Computed values

Task: estimate the HSE result for Ba₄Nb₆O₁₉ in No. 197.
Answer: conventional cell volume 885.1 Å³ and number of formula units Z 2

Q: What does vdW-DF-cx give for ZrGeO₄ in No. 65?
A: The unit cell volume is 136.5 Å³ and the number of formula units Z is 2.

Q: What does r2SCAN+rVV10 give for K₂UGeO₆ in No. 84?
A: The conventional cell volume is 319.4 Å³ and the number of atoms in the cell is 20.

Task: estimate the r²SCAN result for RbAu₃Al₄ in No. 123.
Answer: unit cell volume (8 atoms) 179.0 Å³ and volume per atom 22.38 Å³